DFT results

ZrTe3 (space group P21/m) by r2SCAN+rVV10 → total spin moment 0.00 μB/formula unit
NaCl-type ThGe by r2SCANh → magnetic moment per formula unit 0.00 μB
Fe3IrPtNi (space group P4mm) by DFT (LDA) (remark: not the ground state) → net magnetic moment per f.u. 10.29 Bohr magnetons
TaRhSi (space group Pnma) by DFT-r2SCAN → net magnetic moment 0.00 μB/formula unit
BaCo12B6 (space group R-3m) by DFT-r2SCAN → total magnetic moment per formula unit 10.23 μB
Gd2OsO7 (space group Pmma) by DFT-r2SCAN → total spin moment 0.00 μB/formula unit
ScCrO4 (space group I41/amd) by OFR2 → magnetic moment 1.00 μB per formula unit
MnRuNiAl (space group F-43m) by WC → total spin moment per formula unit 3.96 μB
Y5W4Mo2O26 (space group P-1) by r2SCAN+U (remark: the magnetic order is undecided) → magnetic moment per formula unit 1.00 μB
TaWCo6 (space group Pmm2) by DFT-r2SCAN (remark: another spin order may be lower) → total spin moment 5.98 μB per formula unit
ScTiWC3 (space group P3m1) by DFT-r2SCAN → net magnetic moment 0.00 μB per formula unit
LuAsO3 (space group R-3) by r2SCAN+rVV10 → net moment 0.00 μB/formula unit
MnCr2Te2Se2 (space group R3m) by DFT-r2SCAN → magnetic moment 11.00 μB per formula unit
MnIn2TiO6 (space group P-6m2) by DFT (LDA) (remark: another spin order may be lower) → net magnetic moment per f.u. 3.47 Bohr magnetons
PtIr2OsP4Te4 (space group P1) by DFT-HSE06 → total magnetic moment 0.00 μB/formula unit
Tl6ThI10 (space group C2/m) by DFT-r2SCAN → net magnetic moment 0.00 μB per formula unit
HfZr3Sn4O12 (space group P1) by DFT-r2SCAN → total magnetic moment 0.00 μB/formula unit
GdBiAl2O6 (space group R3) by DFT-r2SCAN (remark: the magnetic order is undecided) → magnetic moment 7.0 μB/formula unit
AgPdO(PO4) (space group P-1) by DFT-r2SCAN → total magnetic moment 0.00 μB per formula unit
MoReS3Se (space group P3m1) by DFT-PBE → magnetic moment 0.28 μB/formula unit
MgCd2Pr (space group Fm-3m) by DFT-PBEsol (remark: another spin order may be lower) → magnetic moment per formula unit 2.33 μB
Lu2WO6 (space group P2/c) by r2SCAN+U → total spin moment 0.00 μB/formula unit
PuMn2Si2 (space group I4/mmm) by PBEsol+SOC (remark: other calculations of this phase find no net moment) → magnetic moment per formula unit 7.68 μB
InNpI6 (space group C2) by r2SCAN+rVV10 → magnetic moment 0.00 μB per formula unit